First-principles data

## AlLuO3 (I4/mcm, No. 140), holes
r2SCAN+SOC results
Seebeck coefficient S at T = 600 K and doping concentration 1e+18 cm⁻³: 874 μV K⁻¹
Seebeck coefficient S at T = 600 K and doping concentration 1e+19 cm⁻³: 676 μV K⁻¹
Seebeck coefficient S at T = 600 K and doping concentration 1e+20 cm⁻³: 478 μV K⁻¹
Seebeck coefficient S at T = 600 K and doping concentration 1e+21 cm⁻³: 281 μV K⁻¹

## F6IrSr (P-1, No. 2)
r2SCAN results
bulk-to-shear modulus ratio: 1.92
speed of sound (longitudinal): 3.74 km s⁻¹
shear wave velocity: 2.07 km s⁻¹
Debye sound velocity vD: 2.31 km s⁻¹
Debye temperature (ΘD): 293 K
minimum lattice thermal conductivity κ_min: 0.80 W m-1 K-1

## Cs3I9Mo2 (P63/mmc, No. 194)
r2SCAN+U+rVV10 results
formation energy per atom: -1.1 eV per atom

## AlAs3NaSb (Pnma, No. 62), temperature: 600, bands: hse06, carriers: electrons, doping: 19
strained cells' levels (r2SCAN, without spin-orbit coupling) results
electron DP constant: 2.4 eV